First-principles data

Cu<sub>3</sub>Pt<sub>3</sub>Se<sub>8</sub> in R-3m / r2SCAN meta-GGA / density of states at the Fermi level: 0.28 per eV per atom
ScPd<sub>4</sub>Au<sub>4</sub> in I4/mmm / r2SCAN meta-GGA / density of states at the Fermi level: 0.33 per eV per atom
NiRu<sub>2</sub>Al<sub>3</sub> in Cmmm / r2SCAN meta-GGA / density of states at the Fermi level: 0.22 per eV per atom
Sr2ZnSn3 in Cm / r2SCAN meta-GGA / density of states at the Fermi level: 0.27 per eV per atom
Sc<sub>2</sub>Zr<sub>5</sub>In in Amm2 / r2SCAN meta-GGA / density of states at the Fermi level: 1.15 per eV per atom
La<sub>2</sub>Pt<sub>3</sub>GeSi<sub>4</sub> in P-4m2 / r2SCAN meta-GGA / density of states at the Fermi level: 0.30 per eV per atom
La<sub>3</sub>Ga<sub>4</sub>Al<sub>4</sub> in Immm / r2SCAN meta-GGA / density of states at the Fermi level: 0.31 per eV per atom
Ba<sub>2</sub>Ir<sub>2</sub>GaSn<sub>3</sub> in Cm / r2SCAN meta-GGA / density of states at the Fermi level: 0.57 per eV per atom
Sc<sub>4</sub>Pd<sub>2</sub>Pt<sub>3</sub> in C2/m / r2SCAN meta-GGA / density of states at the Fermi level: 0.54 per eV per atom
V<sub>4</sub>SnGeC<sub>2</sub> in P-6m2 / r2SCAN meta-GGA / density of states at the Fermi level: 0.59 per eV per atom
Zr<sub>5</sub>Ru<sub>6</sub>Sb in Immm / r2SCAN meta-GGA / density of states at the Fermi level: 0.43 per eV per atom
Au<sub>2</sub>ZrSn in I4/mmm / r2SCAN meta-GGA / density of states at the Fermi level: 0.41 per eV per atom
Ba<sub>3</sub>In<sub>2</sub>Ga<sub>2</sub> in Immm / r2SCAN meta-GGA / density of states at the Fermi level: 0.19 per eV per atom
Nb<sub>6</sub>MoNi in I4/mmm / r2SCAN meta-GGA / density of states at the Fermi level: 0.69 per eV per atom
Co<sub>2</sub>S<sub>3</sub> in R-3 / r2SCAN meta-GGA / density of states at the Fermi level: 0.38 per eV per atom
NdRuGe in P4/nmm / r2SCAN meta-GGA / density of states at the Fermi level: 0.79 per eV per atom